{"formula": "TiFe6Ge4Si2", "sg": "P6/mmm", "xc": "r2SCAN", "remark": "doubtful: this method may have relaxed the cell to another structure than the given one", "unit cell volume [Å³]": 172.0, "number of atoms in the cell": 13, "volume per atom [Å³]": 13.23}
{"formula": "DyCuBi2", "sg": "P4/nmm", "xc": "r2SCAN", "unit cell volume (Z = 2) [Å³]": 195.6, "volume per atom [Å³]": 24.45}